{"compound": "LaPdAlSi2", "space_group": "I-4m2", "method": "r²SCAN", "abs(CQ) for Pd [MHz]": 41.7, "highest pure quadrupole resonance frequency of palladium [MHz]": 12.5, "EFG tensor eigenvalue Vzz for Al [×10²¹ V/m²]": -1.50, "EFG asymmetry parameter η at the Al site": 0.00, "abs(CQ) for Al [MHz]": 5.30, "highest pure quadrupole resonance frequency of aluminum [MHz]": 1.59}
{"compound": "Ca2MoO4", "space_group": "Pbca", "method": "r2SCAN+U+rVV10", "magnetic moment per atom [μB/atom]": 0.00}